{"formula": "K2HfWO6", "sg": "Fm-3m", "xc": "r²SCAN", "electron band mass [m_0]": 0.54}
{"formula": "CaY2RhO6", "sg": "P2_1/c", "xc": "r²SCAN", "depth of the other spin channel's band edge below the valence band maximum [eV]": 0.22, "energy separation between the spin-up and spin-down conduction band minima [eV]": 2.12}